Computed values

compound, symmetry, system, functional, remark, result
BaCa4Se5, "C2/m, #12", electrons, r²SCAN + spin-orbit coupling, -, maximum S²σ/τ at room temperature 11 ×10¹⁰ W/(m K² s); maximum S²σ/τ at 600 K 29 ×10¹⁰ W/(m K² s); maximum S²σ/τ at 900 K 48 ×10¹⁰ W/(m K² s)
BiO8P2Y, "I-4m2, #119", holes, r²SCAN + spin-orbit coupling, -, maximum S²σ/τ at room temperature 16 ×10¹⁰ W/(m K² s); maximum S²σ/τ at 600 K 32 ×10¹⁰ W/(m K² s); maximum S²σ/τ at 900 K 43 ×10¹⁰ W/(m K² s)
OPSbSr4, "I4mm, #107", electrons, r²SCAN + spin-orbit coupling, -, maximum S²σ/τ at room temperature 2.7 ×10¹⁰ W/(m K² s); maximum S²σ/τ at 600 K 7.2 ×10¹⁰ W/(m K² s)
BaIn2S2Se2, "Cccm, #66", electrons, r²SCAN + spin-orbit coupling, -, maximum PF/τ at room temperature with a Seebeck coefficient of at least 100 μV/K in magnitude 9.8 ×10¹⁰ W/(m K² s)
AlO3Sc perovskite, -, holes, HSE06 + spin-orbit coupling, -, maximum S²σ/τ at room temperature 6.8 ×10¹⁰ W/(m K² s); maximum S²σ/τ at 600 K 21 ×10¹⁰ W/(m K² s); maximum S²σ/τ at 900 K 33 ×10¹⁰ W/(m K² s)
ordered inverse spinel Mg2O4Sn, "P4122, #91", electrons, r²SCAN + spin-orbit coupling, -, maximum S²σ/τ at 600 K 6.7 ×10¹⁰ W/(m K² s); maximum S²σ/τ at 900 K 12 ×10¹⁰ W/(m K² s)
BeTe2Zn, "Pmn21, #31", holes, r²SCAN + spin-orbit coupling, -, maximum S²σ/τ at room temperature 3.7 ×10¹⁰ W/(m K² s); maximum S²σ/τ at 600 K 13 ×10¹⁰ W/(m K² s); maximum S²σ/τ at 900 K 24 ×10¹⁰ W/(m K² s)
CuSnTm, "P63/mmc, #194", electrons, r²SCAN + spin-orbit coupling, "The undoped crystal's own electrons and holes change the coefficient by 10 μV/K or more up to 10²¹ per cm³ at 300 K, up to 10²¹ at 600 K and up to 10²¹ at 900 K, and the second set's often at heavier doping and lower temperature too. Those values hang on the overlap, and on giving electrons and holes the same relaxation time. r2SCAN can close a real gap. In the DFT code and without spin-orbit coupling, HSE06 gives these bands no gap", maximum S²σ/τ at room temperature 0.089 ×10¹⁰ W/(m K² s); maximum S²σ/τ at 600 K 0.45 ×10¹⁰ W/(m K² s); maximum S²σ/τ at 900 K 1.5 ×10¹⁰ W/(m K² s)
AsCoO4, "I41md, #109", electrons, HSE06 + spin-orbit coupling, -, maximum S²σ/τ at room temperature 8.9 ×10¹⁰ W/(m K² s); maximum S²σ/τ at 600 K 28 ×10¹⁰ W/(m K² s); maximum S²σ/τ at 900 K 45 ×10¹⁰ W/(m K² s)
AgPbPr, "P63mc, #186", holes, r²SCAN + spin-orbit coupling, "The undoped crystal's own electrons and holes change the coefficient by 10 μV/K or more up to 10²⁰ per cm³ at 300 K, up to 10²⁰ at 600 K and up to 10²⁰ at 900 K, and the second set's often at heavier doping and lower temperature too. Those values, of which some even have their sign reversed, hang on the overlap, and on giving electrons and holes the same relaxation time. r2SCAN can close a real gap. In the DFT code and without spin-orbit coupling, HSE06 gives these bands no gap", maximum S²σ/τ at room temperature 0.91 ×10¹⁰ W/(m K² s); maximum S²σ/τ at 600 K 4.3 ×10¹⁰ W/(m K² s); maximum S²σ/τ at 900 K 7.7 ×10¹⁰ W/(m K² s)
AlF4Rb, "P4/mmm, #123", holes, HSE06 + spin-orbit coupling, -, maximum S²σ/τ at room temperature 23 ×10¹⁰ W/(m K² s); maximum S²σ/τ at 600 K 32 ×10¹⁰ W/(m K² s); maximum S²σ/τ at 900 K 34 ×10¹⁰ W/(m K² s)
wurtzite AlSb, -, electrons, r²SCAN + spin-orbit coupling, -, maximum S²σ/τ at room temperature 52 ×10¹⁰ W/(m K² s); maximum S²σ/τ at 600 K 110 ×10¹⁰ W/(m K² s); maximum S²σ/τ at 900 K 180 ×10¹⁰ W/(m K² s)
Al4La2O9, "Pbam, #55", holes, r²SCAN + spin-orbit coupling, "The holes are so heavy that they may hop rather than move in bands, which the calculation assumes", maximum S²σ/τ at room temperature 12 ×10¹⁰ W/(m K² s); maximum S²σ/τ at 600 K 11 ×10¹⁰ W/(m K² s); maximum S²σ/τ at 900 K 12 ×10¹⁰ W/(m K² s)
BaBiCu, "P63/mmc, #194", electrons, r²SCAN + spin-orbit coupling, "The undoped crystal's own electrons and holes change the coefficient by 10 μV/K or more up to 10²⁰ per cm³ at 300 K, up to 10²¹ at 600 K and up to 10²¹ at 900 K, and the second set's often at heavier doping and lower temperature too. Those values hang on the overlap, and on giving electrons and holes the same relaxation time. r2SCAN can close a real gap", maximum S²σ/τ at room temperature 11 ×10¹⁰ W/(m K² s); maximum S²σ/τ at 600 K 32 ×10¹⁰ W/(m K² s); maximum S²σ/τ at 900 K 49 ×10¹⁰ W/(m K² s)
moganite (O2Si), -, holes, r²SCAN + spin-orbit coupling, "The holes are so heavy that they may hop rather than move in bands, which the calculation assumes", maximum S²σ/τ at room temperature 15 ×10¹⁰ W/(m K² s); maximum S²σ/τ at 600 K 20 ×10¹⁰ W/(m K² s); maximum S²σ/τ at 900 K 21 ×10¹⁰ W/(m K² s)
Sb2Sr, "P21/m, #11", holes, HSE06 + spin-orbit coupling, -, maximum S²σ/τ at room temperature 5.7 ×10¹⁰ W/(m K² s); maximum S²σ/τ at 600 K 17 ×10¹⁰ W/(m K² s); maximum S²σ/τ at 900 K 27 ×10¹⁰ W/(m K² s)
BiTaO4, Pnc2, holes, HSE06 + spin-orbit coupling, -, maximum S²σ/τ at room temperature 19 ×10¹⁰ W/(m K² s); maximum S²σ/τ at 600 K 30 ×10¹⁰ W/(m K² s); maximum S²σ/τ at 900 K 33 ×10¹⁰ W/(m K² s)
ClInS4Sb2, "C2/m, #12", electrons, HSE06 + spin-orbit coupling, -, maximum S²σ/τ at room temperature 11 ×10¹⁰ W/(m K² s); maximum S²σ/τ at 600 K 18 ×10¹⁰ W/(m K² s); maximum S²σ/τ at 900 K 22 ×10¹⁰ W/(m K² s)
BaCa2Mo2O12Sr3, "R3m, #160", holes, r²SCAN + spin-orbit coupling, -, maximum S²σ/τ at room temperature 27 ×10¹⁰ W/(m K² s); maximum S²σ/τ at 600 K 43 ×10¹⁰ W/(m K² s); maximum S²σ/τ at 900 K 50 ×10¹⁰ W/(m K² s)
CaMgSe4Sr2, "P2/m, #10", electrons, HSE06 + spin-orbit coupling, -, maximum S²σ/τ at room temperature 8.9 ×10¹⁰ W/(m K² s); maximum S²σ/τ at 600 K 30 ×10¹⁰ W/(m K² s); maximum S²σ/τ at 900 K 56 ×10¹⁰ W/(m K² s)
CdK2N12, "C2/m, #12", holes, r²SCAN + spin-orbit coupling, -, maximum S²σ/τ at room temperature 15 ×10¹⁰ W/(m K² s); maximum S²σ/τ at 600 K 22 ×10¹⁰ W/(m K² s); maximum S²σ/τ at 900 K 24 ×10¹⁰ W/(m K² s)
Ge2PtSe2Te2, "C2/m, #12", electrons, HSE06 + spin-orbit coupling, -, maximum PF/τ at room temperature with a Seebeck coefficient of at least 100 μV/K in magnitude 8.7 ×10¹⁰ W/(m K² s); maximum PF/τ at 600 K with a Seebeck coefficient of at least 100 μV/K in magnitude 35 ×10¹⁰ W/(m K² s)
InSe2, C2/m, electrons, HSE06 + spin-orbit coupling, -, maximum S²σ/τ at room temperature 10 ×10¹⁰ W/(m K² s); maximum S²σ/τ at 600 K 28 ×10¹⁰ W/(m K² s); maximum S²σ/τ at 900 K 46 ×10¹⁰ W/(m K² s)
BeCdP4Si2, "I-4, #82", holes, r²SCAN + spin-orbit coupling, -, maximum S²σ/τ at room temperature 21 ×10¹⁰ W/(m K² s); maximum S²σ/τ at 600 K 62 ×10¹⁰ W/(m K² s); maximum S²σ/τ at 900 K 96 ×10¹⁰ W/(m K² s)
S2Sb2Te, "R-3m, #166", holes, r²SCAN + spin-orbit coupling, "The undoped crystal's own electrons and holes change the coefficient by 10 μV/K or more up to 10¹⁸ per cm³ at 600 K and up to 10¹⁹ at 900 K, and the second set's often at heavier doping and lower temperature too. Those values, of which some even have their sign reversed, hang on the gap, and on giving electrons and holes the same relaxation time. r2SCAN usually makes a gap too narrow. HSE06 gives these bands a gap of 1.08 eV", maximum S²σ/τ at room temperature 31 ×10¹⁰ W/(m K² s); maximum S²σ/τ at 600 K 71 ×10¹⁰ W/(m K² s); maximum S²σ/τ at 900 K 100 ×10¹⁰ W/(m K² s)
half-Heusler ErPtSb, -, electrons, r²SCAN + spin-orbit coupling, "The undoped crystal's own electrons and holes change the coefficient by 10 μV/K or more up to 10¹⁸ per cm³ at 600 K and up to 10¹⁹ at 900 K, and the second set's often at heavier doping and lower temperature too. Those values hang on the gap, and on giving electrons and holes the same relaxation time. In the DFT code and without spin-orbit coupling, HSE06 gives these bands a gap of 0.67 eV", maximum PF/τ at room temperature with a Seebeck coefficient of at least 100 μV/K in magnitude 22 ×10¹⁰ W/(m K² s)
Heusler AlNbRu2, -, electrons, r²SCAN + spin-orbit coupling, "The undoped crystal's own electrons and holes change the coefficient by 10 μV/K or more up to 10²⁰ per cm³ at 300 K, up to 10²⁰ at 600 K and up to 10²⁰ at 900 K, and the second set's often at heavier doping and lower temperature too. Those values, of which some even have their sign reversed, hang on the overlap, and on giving electrons and holes the same relaxation time. HSE06 gives these bands a gap of 0.19 eV", maximum S²σ/τ at room temperature 4.1 ×10¹⁰ W/(m K² s); maximum S²σ/τ at 600 K 13 ×10¹⁰ W/(m K² s); maximum S²σ/τ at 900 K 27 ×10¹⁰ W/(m K² s)
Cu2Se4SiSr, "I222, #23", electrons, r²SCAN + spin-orbit coupling, "The undoped crystal's own electrons and holes change the coefficient by 10 μV/K or more up to 10¹⁸ per cm³ at 900 K, and the second set's often at heavier doping and lower temperature too. Those values hang on the gap, and on giving electrons and holes the same relaxation time. r2SCAN usually makes a gap too narrow. HSE06 gives these bands a gap of 1.31 eV", maximum PF/τ at room temperature with a Seebeck coefficient of at least 100 μV/K in magnitude 2.6 ×10¹⁰ W/(m K² s); maximum PF/τ at 600 K with a Seebeck coefficient of at least 100 μV/K in magnitude 7.0 ×10¹⁰ W/(m K² s)
CuGa2AsS2, I-4m2, holes, HSE06 + spin-orbit coupling, -, maximum S²σ/τ at room temperature 13 ×10¹⁰ W/(m K² s); maximum S²σ/τ at 600 K 37 ×10¹⁰ W/(m K² s); maximum S²σ/τ at 900 K 59 ×10¹⁰ W/(m K² s)
TiGeTe6, C2/m, electrons, r²SCAN + spin-orbit coupling, "The undoped crystal's own electrons and holes change the coefficient by 10 μV/K or more up to 10¹⁹ per cm³ at 600 K and up to 10²⁰ at 900 K, and the second set's often at heavier doping and lower temperature too. Those values hang on the gap, and on giving electrons and holes the same relaxation time. r2SCAN usually makes a gap too narrow. HSE06 gives these bands a gap of 0.48 eV", maximum S²σ/τ at room temperature 16 ×10¹⁰ W/(m K² s); maximum S²σ/τ at 600 K 29 ×10¹⁰ W/(m K² s); maximum S²σ/τ at 900 K 30 ×10¹⁰ W/(m K² s)
Al2Ge2Sr, "P-3m1, #164", electrons, r²SCAN + spin-orbit coupling, "The undoped crystal's own electrons and holes change the coefficient by 10 μV/K or more up to 10²⁰ per cm³ at 300 K, up to 10²⁰ at 600 K and up to 10²⁰ at 900 K, and the second set's often at heavier doping and lower temperature too. Those values hang on the overlap, and on giving electrons and holes the same relaxation time. r2SCAN can close a real gap. HSE06 gives these bands no gap", maximum S²σ/τ at room temperature 11 ×10¹⁰ W/(m K² s); maximum S²σ/τ at 600 K 38 ×10¹⁰ W/(m K² s); maximum S²σ/τ at 900 K 71 ×10¹⁰ W/(m K² s)
As4Cd2GeSn, "I-4, #82", holes, r²SCAN + spin-orbit coupling, "The undoped crystal's own electrons and holes change the coefficient by 10 μV/K or more up to 10¹⁸ per cm³ at 300 K, up to 10¹⁹ at 600 K and up to 10²⁰ at 900 K, and the second set's often at heavier doping and lower temperature too. Those values, of which some even have their sign reversed, hang on the gap, and on giving electrons and holes the same relaxation time. r2SCAN usually makes a gap too narrow. HSE06 gives these bands a gap of 0.39 eV", maximum S²σ/τ at room temperature 7.5 ×10¹⁰ W/(m K² s); maximum S²σ/τ at 600 K 27 ×10¹⁰ W/(m K² s); maximum S²σ/τ at 900 K 49 ×10¹⁰ W/(m K² s)